crystal; symmetry; system; method; remark; result
WAl2O6; P-31m, #162; -; r²SCAN; -; "mean on-site force constant Φii of Al 309 N/m; mean on-site force constant Φii of W 646 N/m; mean on-site force constant Φii of O 277 N/m"
La2Pt2O7; Fd-3m; holes; r2SCAN + SOC; "The undoped crystal's own electrons and holes change the coefficient by 10 μV/K or more up to 10¹⁹ per cm³ at 900 K, and the second set's often at heavier doping and lower temperature too. Those values, of which some even have their sign reversed, hang on the gap, and on giving electrons and holes the same relaxation time. r2SCAN usually makes a gap too narrow. HSE06 gives these bands a gap of 2.43 eV; The holes are so heavy that they may hop rather than move in bands, which the calculation assumes"; "thermopower S with 1e+18 carriers/cm³ at 300 K 804 μV/K; thermopower S with 1e+19 carriers/cm³ at 300 K 605 μV/K; thermopower S with 1e+20 carriers/cm³ at 300 K 407 μV/K; thermopower S with 1e+21 carriers/cm³ at 300 K 211 μV/K"
zincblende indium(III) phosphide; -; Ti hopping between interstitial positions, q=+2, unpaired electrons: 2; RPA+ on r2SCAN's orbitals; -; Em (3D) 1.17 eV
Al8Pt; I4/mmm, #139; -; r2SCAN+SOC; -; DOS near EF (about ±0.4 eV) 0.361 states/eV per atom
U3Pt3Sb4; I-43d; -; HSE06; -; theoretical energy band gap 1.1 eV
Ga5Sc; Cmmm, #65; -; r²SCAN; -; "energy width ΔE of the hyperbolic window 0.00 eV; mean imaginary part of the interband dielectric function from 800 to 2500 nm 78"
Pb2FeMoO6; P4/mmm; -; rev-vdW-DF2; doubtful: it includes the strain energy of another functional's geometry; ΔEf -1.6 eV/atom
Mn2PbRbBr8; P-3, #147; -; HSE06; -; "magnitude of the largest Mn magnetic moment within atomic spheres 4.33 Bohr magnetons; magnitude of the largest Pb magnetic moment within atomic spheres 0.12 Bohr magnetons"
CuNi2Co3; C2/m, #12; -; r²SCAN; -; ΔEf 0.0 eV/atom
Ga6Ir5Co; Cmmm, #65; -; r²SCAN; -; "Co 3d projected DOS at the Fermi level (states/eV per Co atom) 0.28; Ir 5d projected DOS at the Fermi level (states/eV per Ir atom) 0.29; Ga 4s projected DOS at the Fermi level (states/eV per Ga atom) 0.051; Ga 4p projected DOS at the Fermi level (states/eV per Ga atom) 0.10"
K4BeO3; P-1; -; r²SCAN; -; ΔEf -1.7 eV/atom
LaMn2AsN; Cmcm; -; r²SCAN; -; ΔEf -1.0 eV/atom